First-principles data

| Crystal | Symmetry | Method | Abbe number (νd) | Difference in optical absorption threshold between polarizations [eV] | ε∞ (IPA) | Theoretical maximum solar cell efficiency for a film 500 nm thick [%] | Absorption coefficient at 589 nm [per μm] |
|---|---|---|---|---|---|---|---|
| CsAlS2 | C2/c | r2SCAN+rVV10 with independent particles and HSE06's gap | 27.5 | 0.22 | 3.65 | 0.0 | 0.00 |